According to DFT (r2SCAN), BaPtSn2Ge (I4mm) has an elastic constant (C11) of 124 GPa, an elastic constant (C12) of 38.6 GPa, an elastic constant (C13) of 49.7 GPa, an elastic constant (C33) of 122 GPa, an elastic constant (C44) of 40.8 GPa and an elastic constant (C66) of 35.5 GPa. According to DFT (r2SCAN), TaRu2Pt (P4/mmm) has a nearest neighbours (Ru–Pt) of 2.75 Å and a nearest neighbours (Ta–Ru) of 2.75 Å. According to DFT (r2SCAN), Zr3Co8Al (R3m) has a resistivity times mean free path along worst axis of 16.5 ×10⁻¹⁶ Ω m² and a spin polarisation of current of 46 %. According to DFT (r2SCAN), ErCu3O2(SeO3)2Cl francisite (remark: 4f levels left out) has an energy above hull of 0.0 meV/atom, a density of 5.50 g/cm³ and a net moment without 4f moments of 3 μB per formula unit. At the DFT (r2SCAN) level, Au2SnBi (R-3m) shows a resistivity times mean free path along worst axis of 10.4 ×10⁻¹⁶ Ω m². At the DFT (LDA) level, Co3Ni3Ge2Si4 (Pm) (remark: doubtful: the average over energy may be far from the value at the Fermi level itself, and can even change the other way) shows a density of states within about 0.4 eV of the Fermi level of 0.526 states/eV per atom. At the r2SCAN + SOC level, holes in TiS3 (P21/m) (remark: The undoped crystal's own electrons and holes change the coefficient by 10 μV/K or more up to 10¹⁹ per cm³ at 600 K and up to 10¹⁹ at 900 K, and the second set's often at heavier doping and lower temperature too. Those values hang on the gap, and on giving electrons and holes the same relaxation time. r2SCAN usually makes a gap too narrow. HSE06 gives these bands a gap of 1.08 eV) shows a highest power factor over relaxation time (300 K) of 8.7 ×10¹⁰ W/(m K² s), a highest power factor over relaxation time (600 K) of 23 ×10¹⁰ W/(m K² s) and a highest power factor over relaxation time (900 K) of 40 ×10¹⁰ W/(m K² s). According to hybrid DFT (HSE06), Pb2AlNbO6 (Fm-3m) (+2.4% uniaxial strain along [110]) has a density of 8.631 g/cm³, a mean distance to the nearest neighbour of 2.104 Å, a shortest distance from Al to its first shell of neighbours of 1.903 Å, a longest distance from Al to its first shell of neighbours of 1.961 Å and a mean transverse strain of -0.606 %. At the r2SCAN+U level, Sr6CoRu2O12 (C2/m) shows a bulk modulus of 125 GPa. At the DFT (r2SCAN) level, NiCo5Te8 (F-43m) shows a field gradient Vzz (Ni) of 0.00 ×10²¹ V/m². At the r2SCAN+rVV10 level, orthorhombic BaI2 (Pnma) shows a mean electron effective mass of 0.57 electron masses. According to hybrid DFT (HSE06), Hf2TiPd4Sb4 (Pm) has a calculated band gap of 0.00 eV. According to r2SCAN+U, Na2Li2NiTeO6 (C2) has an energy above hull of 30 meV/atom, a density of 4.55 g/cm³ and a formation energy with spin-orbit coupling of -1.765 eV/atom. At the r2SCAN with HSE06 band edges level, a Zn-on-Si antisite in clinopyroxene ZnSiO3 (C2/c) (remark: further charges may be stable) shows a unpaired electrons (charge 0) of 0.00, a unpaired electrons (charge -1) of 1 and a unpaired electrons (charge -2) of 0.00. At the DFT (r2SCAN) level, Ca3Cu2In4 (C2/m) shows a permittivity at 633 nm (ε1) of -12 and a permittivity at 633 nm (ε2) of 21. At the DFT (r2SCAN) level, Ba2Pt6InSi (C2/m) shows a shear modulus of 32.6 GPa, a Young's modulus of 88.2 GPa, a Poisson ratio of 0.35, a density of 11.7 g/cm³, a hydrostatic bulk modulus of 98.3 GPa and a universal anisotropy index of 0.41. According to vdW-DF-cx, Ir7Hg (Fm-3m) ((111) biaxial strain, ε = -1.5%) has a density of states within about 0.2 eV of the Fermi level of 0.997 states/eV per atom, an energy relative to the unstrained cell of 14.52 meV/atom and a mean in-plane stress, positive in tension of -11.05 GPa. At the r2SCAN shifted to the HSE06 gap level, RbCdB3O6 (C2/c) shows a refractive index at 589 nm (at 39° from c) of 1.55, a refractive index at 589 nm (along b) of 1.63 and a refractive index at 589 nm (at 23° from a) of 1.64. According to DFT (r2SCAN), W2NiB2 (Immm) has a plasma energy of 3.5 eV, a root mean square Fermi speed of 0.40 ×10⁶ m/s, a states of both spins at Fermi level of 0.31 per eV per atom, an electron phonon coupling lambda of 0.27, a transport electron phonon coupling of 0.30 and a phonon energy below which half of the transport coupling lies of 21 meV. According to DFT (r2SCAN), type-d KCuF3 (at a temperature of 300 K) has a lattice thermal conductivity within one 100 nm grain (a) of 1.6 W/(m K), a lattice thermal conductivity within one 100 nm grain (b) of 1.6 W/(m K) and a lattice thermal conductivity within one 100 nm grain (c) of 2.4 W/(m K). According to HSE06 + SOC, holes in LiScP2O7 (P21) (remark: The holes are so heavy that they may hop rather than move in bands, which the calculation assumes) has a Seebeck coefficient at 600 K (doping 1e+18 per cm³) of 814 μV/K, a Seebeck coefficient at 600 K (doping 1e+19 per cm³) of 616 μV/K, a Seebeck coefficient at 600 K (doping 1e+20 per cm³) of 417 μV/K and a Seebeck coefficient at 600 K (doping 1e+21 per cm³) of 214 μV/K. According to DFT (r2SCAN), KLuS2 (R-3m) has a mean longitudinal polar phonon of 36 meV. According to r2SCAN+rVV10, NbSe3 (P21/m) has a mean Bader basin volume (Nb) of 12.8 Å³ and a mean Bader basin volume (Se) of 24.9 Å³. According to r2SCAN + SOC, electrons in Rb3HSe2O8 (C2/c) has a Seebeck coefficient at 900 K (doping 1e+18 per cm³) of -565 μV/K, a Seebeck coefficient at 900 K (doping 1e+19 per cm³) of -368 μV/K and a Seebeck coefficient at 900 K (doping 1e+20 per cm³) of -180 μV/K. At the r2SCAN+rVV10 level, K2LiBaBr5 (Cmc21) shows a mean Bader basin volume (K) of 21.8 Å³, a mean Bader basin volume (Li) of 3.8 Å³, a mean Bader basin volume (Ba) of 27.1 Å³ and a mean Bader basin volume (Br) of 40.8 Å³. According to r2SCAN+rVV10, CsK2PuCl6 (R3) has a calculated band gap of 1.14 eV. At the r2SCAN+rVV10 level, YMg(100)/BaO(100) (remark: this method failed a lab check: work of separation) shows a work of separation of 1.73 J/m². According to DFT (r2SCAN), SrMn3HfN5 (P4/nmm) has a formation energy of -0.72 eV per atom. According to r2SCAN+U+rVV10, RbK2TiBr6 (P1) has an energy above hull of 50 meV/atom and a density of 3.21 g/cm³. At the r2SCAN+U+rVV10 level, KSrMnBr6 (P-31c) shows a volume of 34.1 Å³ per atom. According to r2SCAN+rVV10, Sr2RhIr (Cm) has a density of 5.98 g/cm³. According to DFT-PBEsol, ordered HgSe0.4Te0.6 (R3m) (under uniaxial strain of -0.75% in the [1-100] direction) has a lowest optical phonon at the zone centre (negative if imaginary) of 15.93 cm⁻¹.